| Crystal | Symmetry | System | Method | Remark | Result |
|---|---|---|---|---|---|
| Hf3Zr4TiN8 | R-3m | - | r2SCAN meta-GGA | - | DOS(EF) (with SOC) 0.34 per eV per atom; cohesive energy Ec including the spin-orbit interaction 7.12 eV per atom |
| FeZn2 | I4/mmm | spins up-up-down | DFT (PBEsol) | - | average nearest-neighbor distance 2.573 Å |
| YInAl2N4 | I-4 | - | DFT (PBEsol) | - | volume 13.2 Å³ per atom |
| CsRuPtGe2 | I-4m2 | - | revTPSS | - | calculated density 7.75 g/cm3; electronic DOS g(EF) 0.64 per eV per atom |
| Ag2SnGeS4 | Pmn2_1 | V_S, Wyckoff site 4b, x = 0.2, y = 0.19, z = 0.59 | r2SCAN with HSE06 band edges | further charges may be stable | (0/2+) level relative to the valence band maximum 0.32 eV; (0/2+) level's depth below the conduction band minimum 1.87 eV |
| Cd3Mg2S4Se | R3m | - | mBJ | - | theoretical minimum vertical band gap 2.443 eV |
| U2Ta | P6/mmm | - | PET-MAD-S 1.6 (machine-learned potential) | - | modulus of rigidity (Hill average) 28.97 GPa; VRH Young's modulus 80.01 GPa; elastic tensor component C11 190.7 GPa; elastic tensor component C12 137.8 GPa; elastic tensor component C13 77.95 GPa; elastic tensor component C33 114.1 GPa |
| titanium tin carbide MAX phase | - | 119Sn Mössbauer parameters | r2SCAN meta-GGA | - | Sn Mössbauer isomer shift with respect to CaSnO3 or SnO2 2.04 mm/s; nuclear quadrupole splitting of Sn 2.44 mm/s; zz component of the Sn electric-field-gradient tensor in its principal axis system -29.5 ×10²¹ V/m²; ηQ(Sn) 0.00 |
| V8Mn2Co | C2/m | - | r2SCAN meta-GGA | - | product of resistivity and electron mean free path along the least favourable axis 14.1 ×10⁻¹⁶ Ω m²; current spin polarization -31 % |
| La2AgPb | Fm-3m | - | SG4 | without LO-TO splitting | highest optical phonon frequency at Γ 116 cm⁻¹ |
| Zr11Os4 | Fm-3m | - | r2SCAN meta-GGA | - | density of states at the Fermi level 0.80 per eV per atom |
| 1L-ZrS2 on a TaSe2 electrode | - | - | r2SCAN+rVV10 with HSE06 band edges | this method failed a lab check: a barrier's change between two contacts, against spectra | electron barrier height 0.544 eV; hole barrier height 1.44 eV |
| Cd2ZrO4 | C2/m | - | r2SCAN meta-GGA | - | heat of formation -2.22 eV per atom |
| Zr2PtZn | P4/mmm | - | r2SCAN meta-GGA | - | Zr 4d electron count per atom (filled states) 3.2; mean energy of the filled zirconium 4d states measured from the Fermi level -2.43 eV; Pt 5d electron count per atom (filled states) 8.9; mean energy of the filled platinum 5d states measured from the Fermi level -4.11 eV; Zn 3d electron count per atom (filled states) 9.9; mean energy of the filled zinc 3d states measured from the Fermi level -7.52 eV |
| Cu2NiSe4 | P-1 | - | HSE06 hybrid DFT | - | magnitude of the largest Ni magnetic moment within atomic spheres 1.21 μB |
| La2Pt4GaP3 | P-4m2 | - | HSE06 hybrid DFT | - | theoretical band gap 0.00 eV |